{"formula": "B₄P₂BiSb", "sg": "P4̄m2, tetragonal", "xc": "optB86b-vdW", "cell volume [Å³]": 121.4, "number of formula units Z": 1}
{"formula": "Ba3SiO", "sg": "I4/mcm", "xc": "HSE06", "unit-cell volume [Å³]": 612.5, "number of atoms in the cell": 20}